Calculated properties

When thorium aluminum carbide (Th3Al2C2) [I4/mmm] is calculated with DFT (r2SCAN), the real dielectric function ε_1(633 nm) is -0.79 and the imaginary permittivity ε″ at 633 nm is 24.

When intermetallic PdCu2Au6 [C2/m] is calculated with DFT (r2SCAN), the real dielectric function ε_1(633 nm) is -8.6 and the imaginary permittivity ε″ at 633 nm is 12.